{"formula": "ordered GeSe0.75S0.25", "sg": "#2", "xc": "r2SCAN+SOC", "remark": "The undoped crystal's own electrons and holes change the coefficient by 10 μV/K or more up to 10¹⁸ per cm³ at 900 K, and the second set's often at heavier doping and lower temperature too. Those values hang on the gap, and on giving electrons and holes the same relaxation time. r2SCAN usually makes a gap too narrow. HSE06 gives these bands a gap of 1.43 eV", "undoped carriers of each sign (600 K) [per cm³]": 1.7e+15, "undoped carriers of each sign (900 K) [per cm³]": 1.5e+17}
{"formula": "YPt2B", "sg": "#180", "xc": "HSE06+SOC", "undoped carriers of each sign (300 K) [per cm³]": 3.7e+20, "undoped carriers of each sign (600 K) [per cm³]": 4.5e+20, "undoped carriers of each sign (900 K) [per cm³]": 5.6e+20}
{"formula": "Cs2Ni3S4", "sg": "#194", "xc": "r2SCAN+SOC", "remark": "The undoped crystal's own electrons and holes change the coefficient by 10 μV/K or more up to 10¹⁹ per cm³ at 900 K, and the second set's often at heavier doping and lower temperature too. Those values, of which some even have their sign reversed, hang on the gap, and on giving electrons and holes the same relaxation time. r2SCAN usually makes a gap too narrow", "undoped carriers of each sign (600 K) [per cm³]": 2.1e+16, "undoped carriers of each sign (900 K) [per cm³]": 1.5e+18}
{"formula": "magnesium tin nitride", "sg": "#122", "xc": "r2SCAN+SOC", "undoped carriers of each sign (900 K) [per cm³]": 7.6e+15}
{"formula": "rhombohedral PrZnPO", "xc": "r2SCAN+SOC", "undoped carriers of each sign (900 K) [per cm³]": 2.1e+16}
{"formula": "TaMoN", "sg": "P4/nmm", "xc": "HSE06+SOC", "undoped carriers of each sign (300 K) [per cm³]": 5.3e+21, "undoped carriers of each sign (600 K) [per cm³]": 5.3e+21, "undoped carriers of each sign (900 K) [per cm³]": 5.4e+21}
{"formula": "PbPdF4", "sg": "#140", "xc": "r2SCAN+SOC", "remark": "The undoped crystal's own electrons and holes change the coefficient by 10 μV/K or more up to 10¹⁹ per cm³ at 900 K, and the second set's often at heavier doping and lower temperature too. Those values, of which some even have their sign reversed, hang on the gap, and on giving electrons and holes the same relaxation time. r2SCAN usually makes a gap too narrow. HSE06 gives these bands a gap of 2.87 eV; The holes are so heavy that they may hop rather than move in bands, which the calculation assumes", "undoped carriers of each sign (900 K) [per cm³]": 2.8e+17}
{"formula": "TiPdGe", "sg": "#62", "xc": "r2SCAN+SOC", "remark": "The undoped crystal's own electrons and holes change the coefficient by 10 μV/K or more up to 10²⁰ per cm³ at 300 K, up to 10²¹ at 600 K and up to 10²¹ at 900 K, and the second set's often at heavier doping and lower temperature too. Those values hang on the overlap, and on giving electrons and holes the same relaxation time. HSE06 gives these bands no gap", "undoped carriers of each sign (300 K) [per cm³]": 1.2e+20, "undoped carriers of each sign (600 K) [per cm³]": 3e+20, "undoped carriers of each sign (900 K) [per cm³]": 6.3e+20}
{"formula": "PtGeSeS2", "sg": "#12", "xc": "r2SCAN+SOC", "remark": "The undoped crystal's own electrons and holes change the coefficient by 10 μV/K or more up to 10¹⁸ per cm³ at 900 K, and the second set's often at heavier doping and lower temperature too. Those values hang on the gap, and on giving electrons and holes the same relaxation time. r2SCAN usually makes a gap too narrow. HSE06 gives these bands a gap of 1.72 eV", "undoped carriers of each sign (600 K) [per cm³]": 9.5e+14, "undoped carriers of each sign (900 K) [per cm³]": 7.4e+16}
{"formula": "Cd2SnSiP4", "sg": "#82", "xc": "r2SCAN+SOC", "undoped carriers of each sign (900 K) [per cm³]": 4e+15}
{"formula": "half-Heusler VCoSn", "sg": "F-43m", "xc": "r2SCAN+SOC", "remark": "The undoped crystal's own electrons and holes change the coefficient by 10 μV/K or more up to 10¹⁸ per cm³ at 600 K and up to 10¹⁹ at 900 K, and the second set's often at heavier doping and lower temperature too. Those values hang on the gap, and on giving electrons and holes the same relaxation time", "undoped carriers of each sign (600 K) [per cm³]": 1.3e+17, "undoped carriers of each sign (900 K) [per cm³]": 5.7e+18}
{"formula": "LiYGa4", "sg": "#187", "xc": "r2SCAN+SOC", "remark": "The undoped crystal's own electrons and holes change the coefficient by 10 μV/K or more up to 10²⁰ per cm³ at 300 K, up to 10²⁰ at 600 K and up to 10²⁰ at 900 K, and the second set's often at heavier doping and lower temperature too. Those values, of which some even have their sign reversed, hang on the overlap, and on giving electrons and holes the same relaxation time. r2SCAN can close a real gap. HSE06 gives these bands no gap", "undoped carriers of each sign (300 K) [per cm³]": 2.5e+20, "undoped carriers of each sign (600 K) [per cm³]": 2.7e+20, "undoped carriers of each sign (900 K) [per cm³]": 3.2e+20}
{"formula": "Be2SnSiAs4", "sg": "#82", "xc": "HSE06+SOC", "undoped carriers of each sign (600 K) [per cm³]": 1.5e+14, "undoped carriers of each sign (900 K) [per cm³]": 1.8e+16}
{"formula": "silver(I) periodate", "sg": "#88", "xc": "HSE06+SOC", "undoped carriers of each sign (900 K) [per cm³]": 1.1e+16}
{"formula": "CuAlGeTe4", "sg": "I-4", "xc": "HSE06+SOC", "undoped carriers of each sign (300 K) [per cm³]": 1e+14, "undoped carriers of each sign (600 K) [per cm³]": 9.2e+16, "undoped carriers of each sign (900 K) [per cm³]": 1.3e+18}
{"formula": "δ-yttrium sesquisulfide", "xc": "r2SCAN+SOC", "undoped carriers of each sign (900 K) [per cm³]": 9.4e+14}
{"formula": "IrAsS4", "sg": "#12", "xc": "r2SCAN+SOC", "remark": "The undoped crystal's own electrons and holes change the coefficient by 10 μV/K or more up to 10¹⁹ per cm³ at 600 K and up to 10²⁰ at 900 K, and the second set's often at heavier doping and lower temperature too. Those values, of which some even have their sign reversed, hang on the gap, and on giving electrons and holes the same relaxation time. r2SCAN usually makes a gap too narrow. HSE06 gives these bands a gap of 0.91 eV", "undoped carriers of each sign (300 K) [per cm³]": 2.1e+16, "undoped carriers of each sign (600 K) [per cm³]": 2.2e+18, "undoped carriers of each sign (900 K) [per cm³]": 1.5e+19}
{"formula": "ErAgPb", "sg": "#189", "xc": "r2SCAN+SOC", "remark": "The undoped crystal's own electrons and holes change the coefficient by 10 μV/K or more up to 10²⁰ per cm³ at 300 K, up to 10²¹ at 600 K and up to 10²¹ at 900 K, and the second set's often at heavier doping and lower temperature too. Those values, of which some even have their sign reversed, hang on the overlap, and on giving electrons and holes the same relaxation time. r2SCAN can close a real gap. In the DFT code and without spin-orbit coupling, HSE06 gives these bands no gap", "undoped carriers of each sign (300 K) [per cm³]": 2.3e+20, "undoped carriers of each sign (600 K) [per cm³]": 2.8e+20, "undoped carriers of each sign (900 K) [per cm³]": 3.6e+20}
{"formula": "SrYCuTe2Se", "sg": "#63", "xc": "r2SCAN+SOC", "remark": "The undoped crystal's own electrons and holes change the coefficient by 10 μV/K or more up to 10¹⁸ per cm³ at 900 K, and the second set's often at heavier doping and lower temperature too. Those values hang on the gap, and on giving electrons and holes the same relaxation time. r2SCAN usually makes a gap too narrow. HSE06 gives these bands a gap of 1.10 eV", "undoped carriers of each sign (600 K) [per cm³]": 2.2e+16, "undoped carriers of each sign (900 K) [per cm³]": 5.2e+17}
{"formula": "Hg3BeSe4", "sg": "#121", "xc": "r2SCAN+SOC", "remark": "The undoped crystal's own electrons and holes change the coefficient by 10 μV/K or more up to 10¹⁹ per cm³ at 600 K and up to 10¹⁹ at 900 K, and the second set's often at heavier doping and lower temperature too. Those values, of which some even have their sign reversed, hang on the gap, and on giving electrons and holes the same relaxation time. r2SCAN usually makes a gap too narrow. HSE06 gives these bands a gap of 0.71 eV", "undoped carriers of each sign (300 K) [per cm³]": 1.4e+16, "undoped carriers of each sign (600 K) [per cm³]": 5.8e+17, "undoped carriers of each sign (900 K) [per cm³]": 2.8e+18}
{"formula": "Y2Cu2O2TeSe", "sg": "P4mm", "xc": "HSE06+SOC", "undoped carriers of each sign (900 K) [per cm³]": 5.1e+14}
{"formula": "BaSb", "sg": "#189", "xc": "HSE06+SOC", "undoped carriers of each sign (300 K) [per cm³]": 5.9e+14, "undoped carriers of each sign (600 K) [per cm³]": 2.6e+17, "undoped carriers of each sign (900 K) [per cm³]": 3e+18}
{"formula": "BaZnAsF", "sg": "#129", "xc": "HSE06+SOC", "undoped carriers of each sign (600 K) [per cm³]": 5.9e+15, "undoped carriers of each sign (900 K) [per cm³]": 2.1e+17}
{"formula": "AgIn2AsS2", "sg": "#119", "xc": "r2SCAN+SOC", "remark": "The undoped crystal's own electrons and holes change the coefficient by 10 μV/K or more up to 10¹⁹ per cm³ at 600 K and up to 10²⁰ at 900 K, and the second set's often at heavier doping and lower temperature too. Those values, of which some even have their sign reversed, hang on the gap, and on giving electrons and holes the same relaxation time. r2SCAN usually makes a gap too narrow. HSE06 gives these bands a gap of 0.77 eV", "undoped carriers of each sign (300 K) [per cm³]": 2.1e+16, "undoped carriers of each sign (600 K) [per cm³]": 9.5e+17, "undoped carriers of each sign (900 K) [per cm³]": 4.8e+18}